Computed values

GGA-PBEsol gives K₂MnF₄ (space group I4/mmm, tetragonal) a volume of the unit cell of 227.2 Å³ and a number of atoms in the cell of 14. MACE-MPA-0 (machine-learned potential) predicts that Nb₂Ni₂In (space group P4/mbm, tetragonal) has a volume of the unit cell (Z = 2) of 157.5 Å³. r²SCAN predicts that SrMg₅P₄ (space group P3̄m1, trigonal) has a volume of the unit cell of 213.0 Å³ and a number of formula units Z of 1. r²SCAN gives Heusler Rh₂MnSn a volume of the unit cell of 245.0 Å³ and a number of atoms in the cell of 16.